First-principles data

When intermetallic LaScAu in P4/nmm, no. 129 is calculated with r²SCAN, the unit cell volume (Z = 2) is 159.1 Å³.
We ran GGA-PBE on intermetallic La2VCo16 in R3m, no. 160 and found that its unit cell volume (hexagonal axes) is 750.7 Å³ and its number of atoms in the cell is 57.
We ran GGA-PBE on Zn3Ga2O6 (zinc gallium oxide) in R3m, no. 160 and found that its unit cell volume (hexagonal axes, 33 atoms) is 382.7 Å³ and its volume per atom is 11.60 Å³.
When Ti2CO in I41/amd, no. 141 is calculated with MACE-MPA-0 (machine-learned potential), the unit cell volume is 161.5 Å³ and the number of formula units Z is 4.
When SrAsP2 in P-1, no. 2 is calculated with PET-OMAD-S (machine-learned potential), the unit cell volume is 182.1 Å³ and the number of formula units Z is 2.
We ran r²SCAN on Ca5RhAu4 in P4/mmm and found that its unit cell volume is 226.4 Å³, its number of formula units Z is 1 and its volume per atom is 22.64 Å³.
We ran HSE on CaHgO2 in P63/mmc and found that its unit cell volume is 139.7 Å³ and its number of formula units Z is 2.
When alpha-SnO is calculated with DFT-LDA, the unit cell volume is 66.62 Å³ and the number of formula units Z is 2.
We ran r²SCAN on Y2NbRu5Si2 in P4/mbm and found that its unit cell volume is 323.2 Å³, its number of formula units Z is 2 and its volume per atom is 16.16 Å³.
We ran GGA-PBEsol on intermetallic Au2CuSn3 in P63/mmc, no. 194 and found that its unit cell volume (12 atoms) is 252.6 Å³.
We ran r2SCAN+U on Sr2AlWO6 in I4/mmm and found that its unit cell volume (Z = 2) is 234.0 Å³ and its volume per atom is 11.70 Å³.
We ran r²SCAN on InVO4 (indium vanadium oxide) in I41/amd, no. 141 and found that its unit cell volume (Z = 4) is 293.3 Å³.
When α-GeSe in Pnma is calculated with r2SCAN+D4, the unit cell volume is 191.6 Å³ and the number of atoms in the cell is 8.
We ran r2SCAN+rVV10 on KCd6ScTe8 (potassium cadmium scandium telluride) in P-3m1, no. 164 and found that its unit cell volume is 545.6 Å³, its number of formula units Z is 1 and its volume per atom is 34.10 Å³.
When Al35SiAs18P18 in Pm, no. 6 is calculated with r2SCANh, the unit cell volume (Z = 1) is 1547 Å³ and the volume per atom is 21.49 Å³.
When CoIrP in Pnma is calculated with r²SCAN, the unit cell volume (12 atoms) is 155.3 Å³ and the volume per atom is 12.94 Å³.